DFT results

Ca2Au2Cd3 intermetallic [C2/m, no. 12]; DFT (PBEsol); volume of the unit cell (14 atoms) 316.7 Å³
alpha-MnAs [P63/mmc]; MS2; conventional cell volume 64.40 Å³; number of formula units Z 2
MgS [R3m]; PET-OMat-S (machine-learned potential); volume of the unit cell (hexagonal axes, 18 atoms) 415.6 Å³; volume per atom 23.09 Å³
manganese carbide (Mn7C) [C2/m, no. 12]; DFT (r2SCAN); unit cell volume (Z = 2) 210.7 Å³; volume per atom 13.17 Å³
Si4Se5S [C2/m]; MACE-MPA-0 (machine-learned potential) (remark: doubtful: it relaxed to a cell whose proportions differ from the given one's by over 8%); volume of the unit cell 434.4 Å³; number of formula units Z 2
SnB6O4N4 [C2, no. 5]; DFT (r2SCAN); unit cell volume 320.4 Å³; number of formula units Z 2
silver beryllium sulfide (Ag2Be5S6) [P-4m2, no. 115]; hybrid DFT (HSE06); cell volume (Z = 1) 195.7 Å³; volume per atom 15.05 Å³
MgGa2SiO6 [P-6m2]; vdW-DF-C09; unit cell volume 102.0 Å³; number of formula units Z 1
AlNbAs2Br2 [P2/m, no. 10]; PBE+D3(BJ); cell volume V (Z = 1) 132.0 Å³
Cs2FCl [R-3m]; vdW-DF-cx; volume of the unit cell (hexagonal axes, Z = 3) 394.6 Å³
AgIn3P2Te2 [P-4m2, no. 115]; DFT (PBEsol); cell volume (8 atoms) 230.6 Å³; volume per atom 28.83 Å³
VIr2Al8 intermetallic [Immm, no. 71]; DFT (r2SCAN); unit cell volume (22 atoms) 328.5 Å³; volume per atom 14.93 Å³